{"formula": "CdMnGa4S8", "sg": "No. 81", "xc": "r²SCAN shifted to the HSE06 gap", "direct absorption onset at α = 1 μm⁻¹ [eV]": 3.53, "computed optical absorption onset relative to Eg [eV]": 0.17, "direct absorption onset at α = 10 μm⁻¹ [eV]": 4.19, "linear absorption coefficient (direct transitions, 589 nm) [per μm]": 0.00, "theoretical maximum power conversion efficiency of a 0.5 μm thick solar cell from direct absorption [%]": 1.3}
{"formula": "Na3PaS4", "sg": "No. 13", "xc": "r²SCAN shifted to the HSE06 gap", "direct absorption onset at α = 1 μm⁻¹ [eV]": 3.02, "computed optical absorption onset relative to Eg [eV]": 0.02, "direct absorption onset at α = 10 μm⁻¹ [eV]": 3.17, "linear absorption coefficient (direct transitions, 589 nm) [per μm]": 0.00, "theoretical maximum power conversion efficiency of a 0.5 μm thick solar cell from direct absorption [%]": 4.2}